1. alpha-Al2O3 [R-3c], H–Hf complex (H_i–Hf_Al): HSE06 (remark: shallow levels aren't counted) most positive stable net charge 2 e, lowest charge at which the defect is stable -2 e